In6IrO12 in R-3 | r²SCAN | mass-specific heat capacity at 300 K 0.351 kJ/(kg K)
Mg4RhPd in P4/mmm, no. 123 | r²SCAN | second-order elastic constant C11 130 GPa | second-order elastic constant C12 60.2 GPa | second-order elastic constant C13 53.2 GPa | second-order elastic constant C33 68.0 GPa | second-order elastic constant C44 62.7 GPa | second-order elastic constant C66 55.9 GPa